1. In0.125Al0.1875Ga0.6875As0.1875Sb0.8125/GaSb heterojunction on GaSb(001): HSE06+SOC conduction band lineup (second layer measured from the first layer) 0.109 eV, valence band lineup (first layer measured from the second layer) -0.144 eV, theoretical bandgap of the first layer 0.625 eV, theoretical bandgap of the second layer 0.589 eV
2. SnSi4O9 [C2]: MACE-MPA-0 (machine-learned potential) wavenumber of the lowest-lying optical phonon at the Brillouin zone centre (negative if imaginary) 42.60 cm-1